Calculated properties

Mg3ZnSe4 (space group #123) by DFT (LDA) → volume of the unit cell 153.7 Å³, number of formula units Z 1
Pu3Cl3F5 (space group #189) by DFT (r2SCAN) → conventional cell volume (11 atoms) 257.6 Å³, volume per atom 23.42 Å³
HfTi2Cr3Ge3 (space group Pnma) by DFT (r2SCAN) → cell volume V (Z = 4) 566.3 Å³
CaCu5V2O12 (space group #5) by DFT (r2SCAN) → conventional cell volume 387.6 Å³, number of atoms in the cell 40
KBiHf2O6 (space group #38) by DFT (r2SCAN) → cell volume V (20 atoms) 280.3 Å³
Ag2MgGeTe4 (space group #82) by HSE06+D3 → unit cell volume (Z = 2) 484.3 Å³
CaCuNiP2 (space group #119) by optB88-vdW → volume of the conventional unit cell 150.2 Å³, number of formula units Z 2
Mg2Zn5Te7 (space group #160) by DFT (PBEsol) → unit cell volume (hexagonal axes) 1234 Å³, number of atoms in the cell 42, volume per atom 29.37 Å³